Computed values

rhombohedral As2O8Pb3 in R-3m | r²SCAN shifted to the HSE06 gap | refractive index at 589 nm (across c) 2.18 | refractive index at 589 nm (along c) 2.23 [lab value: As2O8Pb3 (P21/c): refractive index 2.14 (at 589 nm)]